* CsNb₃O₆ in P6̄2m: r2SCAN magnetic moment per formula unit 1.23 μB
* AlFe₉ in P4/mmm: r2SCAN magnetic moment per formula unit 23.34 μB
* YC in C2/m: r2SCAN+rVV10 (remark: the magnetic order is undecided) magnetic moment per formula unit 0.17 μB
* S₄SnV in C2/m: HSE06 (remark: another spin order may be lower) magnetic moment per formula unit 1.02 μB
* cobalt thiophosphate in C2/m: rev-vdW-DF2 magnetic moment per formula unit 0.00 μB
* H₂PrRuSn in P6₃/mmc: r2SCAN (remark: 4f moments left out) magnetic moment per formula unit 0.00 μB
* skutterudite Os₄P₁₂Y: r2SCAN+rVV10 magnetic moment per formula unit 0.00 μB
* V11CrB8 in P2/m: r2SCAN magnetic moment per formula unit 0.00 μB
* antiperovskite AlCLa₃: PBE magnetic moment per formula unit 0.00 μB
* AgB₂Ba₂O₆ in C2/m: r2SCAN magnetic moment per formula unit 0.00 μB
* AgBaO₃Zn in Cmcm: r2SCAN magnetic moment per formula unit 0.00 μB
* Cd₁₂Gd₃La in P6̄m2: HSE06 (remark: another spin order may be lower) magnetic moment per formula unit 22.31 μB
* CoH₂O₂ in P3̄m1: rMGGAC (remark: other calculations of this phase find no net moment) magnetic moment per formula unit 3.0 μB
* GaAl3O6 in P-1: HSE06 magnetic moment per formula unit 0.00 μB
* Br₂Ca₂S in R3̄m: r2SCAN+rVV10 magnetic moment per formula unit 0.00 μB
* Y2BeAl2O7 in P-421m: r2SCAN magnetic moment per formula unit 0.00 μB
* β-AlCaF₆Na: r2SCAN magnetic moment per formula unit 0.00 μB
* As₄Fe₂Na₄Si in I4̄2m: r2SCAN magnetic moment per formula unit 0.00 μB
* Al₆Mg₉Na₈P₁₆Si in P1: r2SCAN magnetic moment per formula unit 0.00 μB
* ErNaTe₂ in R3̄m: r2SCAN (remark: other calculations of this phase find no net moment) magnetic moment per formula unit 3.00 μB
* Cu₂Ga₄Li in P4/mmm: r2SCAN magnetic moment per formula unit 0.00 μB
* HfO₆ReSr₂ in P2₁/c: r2SCAN magnetic moment per formula unit 2.0 μB
* In₂Sc₂TiZr in P3̄m1: r2SCAN (remark: another spin order may be lower) magnetic moment per formula unit 3.68 μB
* Hg₅Se₄Te in R3m: r2SCAN+rVV10 magnetic moment per formula unit 0.00 μB